{"compound": "Ti₂AsTe₂", "space_group": "R-3m", "method": "Eliashberg theory (on r²SCAN's linear response, with PBEsol's spin-orbit correction)", "Sommerfeld coefficient γ (r2SCAN, SOC-corrected where applicable) [mJ/(mol K²)]": 6.82, "superconducting transition temperature from anisotropic Eliashberg theory in r2SCAN, including any correction for spin-orbit coupling [K]": 0.0, "λ": 0.32, "r2SCAN-based isotropic Migdal–Eliashberg critical temperature corrected for spin-orbit interaction where applicable [K]": 0.0, "r2SCAN λ⟨ω²⟩ with spin-orbit correction where applied [meV²]": 154, "logarithmic average phonon frequency ω_log in r2SCAN, including any spin-orbit correction [meV]": 18.5}
{"compound": "CoNi2CuSi4", "space_group": "R-3m", "system": "spin-orbit: if heavy", "method": "r²SCAN with the coupling to phonons", "Sommerfeld coefficient γ (r2SCAN, SOC-corrected where applicable) [mJ/(mol K²)]": 6.78}
{"compound": "Ba₈Pt₃Ag", "space_group": "R-3m", "method": "Eliashberg theory (on r²SCAN's linear response, with PBEsol's spin-orbit correction)", "Sommerfeld coefficient γ (r2SCAN, SOC-corrected where applicable) [mJ/(mol K²)]": 22.59, "superconducting transition temperature from anisotropic Eliashberg theory in r2SCAN, including any correction for spin-orbit coupling [K]": 0.0, "λ": 0.21, "isotropic Migdal–Eliashberg critical temperature [K]": 0.0, "r2SCAN λ⟨ω²⟩ with spin-orbit correction where applied [meV²]": 11, "logarithmic average phonon frequency ω_log in r2SCAN, including any spin-orbit correction [meV]": 5.9}